According to r2SCAN, Na3NbS4 (I-43m) has an E_form of -1.29 eV atom⁻¹.